Calculated properties

[r2SCAN] Ni4Ir2In2C (P4/mmm, tetragonal): calculated band gap including spin-orbit coupling = 0.00 eV
[r2SCAN with HSE06 band edges] ZnO(0001) covered by PtGa2 (remark: this method failed its lab check): φBn = 0.00 eV, φBp = 2.49 eV
[PBEsol] YGeS (P4/nmm, tetragonal): electrical resistivity at 300 K = 23.7 μΩ-cm
[r2SCAN+rVV10 and r2SCAN] KZnAs (P-6m2): elastic modulus c11 = 115 GPa, elastic modulus c12 = 34.2 GPa, elastic modulus c13 = 7.8 GPa, elastic modulus c33 = 50.0 GPa, elastic modulus c44 = 15.1 GPa
[GFN1-xTB (tight binding)] GaAl3BAs5 (R3m, rhombohedral): Voigt–Reuss–Hill shear modulus = 29.37 GPa, Young's modulus (Voigt–Reuss–Hill average) = 78.13 GPa, C11 = 118.5 GPa, C12 = 59.99 GPa, C13 = 46.52 GPa, C33 = 148.2 GPa
[r2SCAN + SOC] BaAg2SnS4 (I222, orthorhombic) (remark: The undoped crystal's own electrons and holes change the coefficient by 10 μV/K or more up to 10¹⁸ per cm³ at 900 K, and the second set's often at heavier doping and lower temperature too. Those values hang on the gap, and on giving electrons and holes the same relaxation time. r2SCAN usually makes a gap too narrow. HSE06 gives these bands a gap of 1.38 eV): S (undoped, 600 K) = -140 μV K⁻¹, S (undoped, 900 K) = -81 μV K⁻¹
[r2SCAN] Sc3ZrCu2 (P4/mmm, tetragonal), -2.4% equibiaxial strain in (001): min. optical phonon freq. at Γ (imag. as negative) = 93.34 cm⁻¹
[PBEsol+DMFT] SrNiSn3 (I4mm, tetragonal): largest local d moment surviving at long times in the paramagnet = 0.040 Bohr magnetons, largest instantaneous d-shell moment m_inst = 0.936 Bohr magnetons, quasiparticle mass enhancement = 1.075
[r2SCAN] CsNdMo2O8 (P-3m1, trigonal) (remark: 4f levels left out): distance to the convex hull = 45 meV per atom, volumetric mass density = 3.69 g/cm3
[r2SCAN] NaNi4H8 (C2/m, monoclinic): net spin moment = 0.00 μ_B/atom
[HSE06] La3Pd2CuIn3 (P-62m, hexagonal): electronic density of states near the Fermi level (within about 0.2 eV) = 0.528 states/eV per atom
[r2SCAN shifted to the HSE06 gap] Cd6GeO8 (Fm-3m, cubic): coefficient of direct absorption for 589 nm light = 0.28 per μm, ideal solar cell efficiency η (thickness L = 0.5 μm, direct absorption) = 7.4 %
[HSE06 + SOC] SbP3O9 (Cc, monoclinic), CB electrons: Seebeck coefficient at 300 K and a carrier concentration of 1e+18 cm⁻³ = -586 μV K⁻¹, Seebeck coefficient at 300 K and a carrier concentration of 1e+19 cm⁻³ = -389 μV K⁻¹, Seebeck coefficient at 300 K and a carrier concentration of 1e+20 cm⁻³ = -205 μV K⁻¹, Seebeck coefficient at 300 K and a carrier concentration of 1e+21 cm⁻³ = -73 μV K⁻¹
[r2SCAN] La2Rh3AuSb4 (P-4m2, tetragonal): volumetric mass density = 9.41 g/cm3
[r2SCAN] VNi2Pt (I4/mmm, tetragonal): Néel point = 136 K, TMF = 199 K, paramagnetic Curie–Weiss temperature = 69 K, magnon bandwidth W = 327 meV, maximum magnon velocity = 65 km s⁻¹
[r2SCAN] Ti4NbAl (Cmcm, orthorhombic): D(EF) = 0.39 per eV per atom
[r2SCAN+U+rVV10] HgVSbI6 (P312, trigonal): V-projected spin moment magnitude from a calculation with spin-orbit coupling = 2.64 Bohr magnetons, total spin magnetization with SOC = 2.61 μB per formula unit
[r2SCAN+U+rVV10] C4H12Cu3Mo2N2O10 (P-1, triclinic): E_f = -0.80 eV per atom
[r2SCAN] InGa4Sn (P6/mmm, hexagonal): D(EF) = 0.40 per eV per atom
[r2SCAN] Ga5As5H5I2BrCl2 (Pmn21): calculated Kane energy at the minimum direct band gap = 0.48 eV
[r2SCAN with HSE06 band edges] Cu2GaAlSe4 (I-42m, tetragonal), F_Se: trap level Et − Ev (+1/0) = 0.84 eV, trap depth Ec − Et (+1/0) = 0.52 eV, trap level Et − Ev (0/-1) = 0.97 eV, trap depth Ec − Et (0/-1) = 0.40 eV
[r2SCAN] MgPd2Al (P4/mmm, tetragonal): average vacancy-set energy = 1.12 eV
[HSE06 + SOC] BaPt4As6 (C2/c, monoclinic): 300 K intrinsic carrier concentration = 4.8e+13 per cm³, 600 K intrinsic carrier concentration = 7.8e+16 per cm³, 900 K intrinsic carrier concentration = 1.4e+18 per cm³
[AM05] HfIrCu (Cmcm), -1.6% biaxial strain in the (010) plane: cell volume per atom = 15.5 Å3/atom